When cubic HfZrRuRh (No. 216) is calculated with DFT (r2SCAN), the 5d-projected local density of states at the Fermi level per eV per hafnium atom is 0.58, the 4d-projected local density of states at the Fermi level per eV per zirconium atom is 0.68, the 4d-projected local density of states at the Fermi level per eV per ruthenium atom is 0.57 and the 4d-projected local density of states at the Fermi level per eV per rhodium atom is 0.92.
When orthorhombic Ba₂Cu₂Al (No. 71) is calculated with DFT (r2SCAN), the 5d-projected local density of states at the Fermi level per eV per barium atom is 0.92, the 3d-projected local density of states at the Fermi level per eV per copper atom is 0.11 and the 3p-projected local density of states at the Fermi level per eV per aluminum atom is 1.09.
When tetragonal TiPtCuAu (No. 119) is calculated with DFT (r2SCAN), the 3d-projected local density of states at the Fermi level per eV per titanium atom is 0.89, the 5d-projected local density of states at the Fermi level per eV per platinum atom is 0.21, the 3d-projected local density of states at the Fermi level per eV per copper atom is 0.053 and the 5d-projected local density of states at the Fermi level per eV per gold atom is 0.16.
When rhombohedral Zr₃TaSe₈ (No. 166) is calculated with r²SCAN+rVV10, the 4d-projected local density of states at the Fermi level per eV per zirconium atom is 0.54, the 5d-projected local density of states at the Fermi level per eV per tantalum atom is 1.39 and the 4p-projected local density of states at the Fermi level per eV per selenium atom is 0.11.
When orthorhombic UAl (No. 51) is calculated with DFT (r2SCAN), the 6d-projected local density of states at the Fermi level per eV per uranium atom is 0.39, the 5f-projected local density of states at the Fermi level per eV per uranium atom is 1.60 and the 3p-projected local density of states at the Fermi level per eV per aluminum atom is 0.18.
When orthorhombic La₂Pt₂In (No. 65) is calculated with DFT (r2SCAN), the 5d-projected local density of states at the Fermi level per eV per lanthanum atom is 0.80, the 4f-projected local density of states at the Fermi level per eV per lanthanum atom is 0.078, the 5d-projected local density of states at the Fermi level per eV per platinum atom is 0.14, the 5s-projected local density of states at the Fermi level per eV per indium atom is 0.027 and the 5p-projected local density of states at the Fermi level per eV per indium atom is 0.57.
We ran DFT (r2SCAN) on rhombohedral MgTiNi₂Sn₂ (No. 160) and found that its 3d-projected local density of states at the Fermi level per eV per titanium atom is 1.22, its 3d-projected local density of states at the Fermi level per eV per nickel atom is 0.49, its 5s-projected local density of states at the Fermi level per eV per tin atom is 0.029 and its 5p-projected local density of states at the Fermi level per eV per tin atom is 0.70.
We ran DFT (r2SCAN) on triclinic Ca₈Al₃ (No. 2) and found that its 3d-projected local density of states at the Fermi level per eV per calcium atom is 0.29 and its 3p-projected local density of states at the Fermi level per eV per aluminum atom is 0.18.
When hexagonal Mg₆RhGa₂ (No. 189) is calculated with DFT (r2SCAN), the 4d-projected local density of states at the Fermi level per eV per rhodium atom is 0.21, the 4s-projected local density of states at the Fermi level per eV per gallium atom is 0.044 and the 4p-projected local density of states at the Fermi level per eV per gallium atom is 0.48.
When tetragonal BaMnZnP (No. 129) is calculated with r²SCAN+rVV10, the 5d-projected local density of states at the Fermi level per eV per barium atom is 0.70, the 3d-projected local density of states at the Fermi level per eV per manganese atom is 0.49, the 3d-projected local density of states at the Fermi level per eV per zinc atom is 0.006 and the 3p-projected local density of states at the Fermi level per eV per phosphorus atom is 0.041.
We ran DFT (r2SCAN) on tetragonal Y₃Ir₅B₂ (No. 127) and found that its 4d-projected local density of states at the Fermi level per eV per yttrium atom is 0.17, its 5d-projected local density of states at the Fermi level per eV per iridium atom is 0.22 and its 2p-projected local density of states at the Fermi level per eV per boron atom is 0.11.
We ran DFT (r2SCAN) on LaRhCuGaSn (P4/nmm) and found that its 5d-projected local density of states at the Fermi level per eV per lanthanum atom is 0.78, its 4f-projected local density of states at the Fermi level per eV per lanthanum atom is 0.078, its 4d-projected local density of states at the Fermi level per eV per rhodium atom is 0.44, its 3d-projected local density of states at the Fermi level per eV per copper atom is 0.087, its 4s-projected local density of states at the Fermi level per eV per gallium atom is 0.055 and its 4p-projected local density of states at the Fermi level per eV per gallium atom is 0.61.
We ran r²SCAN+rVV10 on tetragonal Ba₂CaPd₃Bi₄ (No. 115) and found that its 5d-projected local density of states at the Fermi level per eV per barium atom is 0.27, its 3d-projected local density of states at the Fermi level per eV per calcium atom is 0.33, its 4d-projected local density of states at the Fermi level per eV per palladium atom is 0.38, its 6s-projected local density of states at the Fermi level per eV per bismuth atom is 0.026 and its 6p-projected local density of states at the Fermi level per eV per bismuth atom is 0.54.
We ran DFT (r2SCAN) on orthorhombic Ta₂Pd (No. 69) and found that its 5d-projected local density of states at the Fermi level per eV per tantalum atom is 0.82 and its 4d-projected local density of states at the Fermi level per eV per palladium atom is 0.24.
We ran r²SCAN+rVV10 on triclinic TaV₂S₆ (No. 2) and found that its 5d-projected local density of states at the Fermi level per eV per tantalum atom is 0.31, its 3d-projected local density of states at the Fermi level per eV per vanadium atom is 0.26 and its 3p-projected local density of states at the Fermi level per eV per sulfur atom is 0.063.
We ran DFT (r2SCAN) on orthorhombic Ho₃NiGe₂ (No. 62) and found that its 5d-projected local density of states at the Fermi level per eV per holmium atom is 0.54, its 3d-projected local density of states at the Fermi level per eV per nickel atom is 0.29, its 4s-projected local density of states at the Fermi level per eV per germanium atom is 0.007 and its 4p-projected local density of states at the Fermi level per eV per germanium atom is 0.20.
We ran r²SCAN+rVV10 on monoclinic AuSe₂Br (No. 8) and found that its 5d-projected local density of states at the Fermi level per eV per gold atom is 0.038, its 4p-projected local density of states at the Fermi level per eV per selenium atom is 0.055 and its 4p-projected local density of states at the Fermi level per eV per bromine atom is 0.020.
We ran DFT (r2SCAN) on YScNi2 (Amm2) and found that its 4d-projected local density of states at the Fermi level per eV per yttrium atom is 0.78, its 3d-projected local density of states at the Fermi level per eV per scandium atom is 0.85 and its 3d-projected local density of states at the Fermi level per eV per nickel atom is 0.34.
When CaRh2 (Fd-3m) is calculated with DFT (r2SCAN), the 3d-projected local density of states at the Fermi level per eV per calcium atom is 0.12 and the 4d-projected local density of states at the Fermi level per eV per rhodium atom is 1.54.
When tetragonal Co₂Ga (No. 139) is calculated with DFT (r2SCAN), the 3d-projected local density of states at the Fermi level per eV per cobalt atom is 0.85, the 4s-projected local density of states at the Fermi level per eV per gallium atom is 0.040 and the 4p-projected local density of states at the Fermi level per eV per gallium atom is 0.19.
When NaCl-type SmBi is calculated with r²SCAN+rVV10, the 5d-projected local density of states at the Fermi level per eV per samarium atom is 0.14, the 6s-projected local density of states at the Fermi level per eV per bismuth atom is 0.00 and the 6p-projected local density of states at the Fermi level per eV per bismuth atom is 0.093.
We ran DFT (r2SCAN) on PdCu2 (I4/mmm) and found that its 4d-projected local density of states at the Fermi level per eV per palladium atom is 0.21 and its 3d-projected local density of states at the Fermi level per eV per copper atom is 0.099.
When V5Ge2B (I4/mcm) is calculated with DFT (r2SCAN), the 3d-projected local density of states at the Fermi level per eV per vanadium atom is 0.75, the 4s-projected local density of states at the Fermi level per eV per germanium atom is 0.011, the 4p-projected local density of states at the Fermi level per eV per germanium atom is 0.11 and the 2p-projected local density of states at the Fermi level per eV per boron atom is 0.081.
We ran DFT (r2SCAN) on hexagonal Sc₃Mg₂Pt₃ (No. 193) and found that its 3d-projected local density of states at the Fermi level per eV per scandium atom is 0.98 and its 5d-projected local density of states at the Fermi level per eV per platinum atom is 0.13.
When Sr2PdAuIn4 (Amm2) is calculated with DFT (r2SCAN), the 4d-projected local density of states at the Fermi level per eV per strontium atom is 0.33, the 4d-projected local density of states at the Fermi level per eV per palladium atom is 0.13, the 5d-projected local density of states at the Fermi level per eV per gold atom is 0.062, the 5s-projected local density of states at the Fermi level per eV per indium atom is 0.070 and the 5p-projected local density of states at the Fermi level per eV per indium atom is 0.40.
When monoclinic Sc₂Pt₃Cu₂ (No. 12) is calculated with DFT (r2SCAN), the 3d-projected local density of states at the Fermi level per eV per scandium atom is 0.49, the 5d-projected local density of states at the Fermi level per eV per platinum atom is 0.21 and the 3d-projected local density of states at the Fermi level per eV per copper atom is 0.11.
When rhombohedral Sc₃Ge₂ (No. 148) is calculated with DFT (r2SCAN), the 3d-projected local density of states at the Fermi level per eV per scandium atom is 0.84, the 4s-projected local density of states at the Fermi level per eV per germanium atom is 0.005 and the 4p-projected local density of states at the Fermi level per eV per germanium atom is 0.070.
We ran DFT (r2SCAN) on MgIr3 (Imm2) and found that its 5d-projected local density of states at the Fermi level per eV per iridium atom is 0.50.
When rhombohedral Zn₃GaCr₈S₁₆ (No. 160) is calculated with DFT (r2SCAN), the 3d-projected local density of states at the Fermi level per eV per zinc atom is 0.003, the 4s-projected local density of states at the Fermi level per eV per gallium atom is 0.16, the 4p-projected local density of states at the Fermi level per eV per gallium atom is 0.20, the 3d-projected local density of states at the Fermi level per eV per chromium atom is 0.49 and the 3p-projected local density of states at the Fermi level per eV per sulfur atom is 0.083.
When orthorhombic La₂YbPdPt₂Sn₃ (No. 38) is calculated with DFT (r2SCAN), the 5s-projected local density of states at the Fermi level per eV per tin atom is 0.029 and the 5p-projected local density of states at the Fermi level per eV per tin atom is 0.25.
When Rh2GaAl8 (C2/m) is calculated with DFT (r2SCAN), the 4d-projected local density of states at the Fermi level per eV per rhodium atom is 0.20, the 4s-projected local density of states at the Fermi level per eV per gallium atom is 0.028, the 4p-projected local density of states at the Fermi level per eV per gallium atom is 0.25 and the 3p-projected local density of states at the Fermi level per eV per aluminum atom is 0.17.
We ran DFT (r2SCAN) on tetragonal Rh₄Zn₃Ge (No. 139) and found that its 4d-projected local density of states at the Fermi level per eV per rhodium atom is 0.42, its 3d-projected local density of states at the Fermi level per eV per zinc atom is 0.013, its 4s-projected local density of states at the Fermi level per eV per germanium atom is 0.030 and its 4p-projected local density of states at the Fermi level per eV per germanium atom is 0.14.